Computed values

Task: estimate the r²SCAN result for Ba2Pd5Sn3 (Ibam).
Answer: unit cell volume 940.4 Å³ and number of atoms in the cell 40

Task: estimate the GGA-PBEsol result for Y3Cu3AlIn2 (Ama2).
Answer: unit cell volume (Z = 4) 710.6 Å³

Task: estimate the GGA-PBE result for IrPt$_3$Si$_4$ (Pm).
Answer: unit cell volume (Z = 1) 120.7 Å³

Task: estimate the HISS result for Cd$_6$S$_3$Se$_2$Te (P3m1).
Answer: unit cell volume 332.3 Å³ and number of formula units Z 1

Q: What does GGA-PBE give for IrCuSbAs (P3m1)?
A: The unit cell volume (4 atoms) is 76.30 Å³.

Task: estimate the BEEF-vdW result for RuPt (P4/mmm).
Answer: unit cell volume (Z = 1) 29.68 Å³

Q: What does PET-MAD-S 1.6 (machine-learned potential) give for YScAl$_3$N$_5$ (Imm2)?
A: The unit cell volume is 207.1 Å³ and the number of formula units Z is 2.

Q: What does r²SCAN give for SRO (P6$_3$mc)?
A: The unit cell volume is 137.0 Å³ and the number of formula units Z is 2.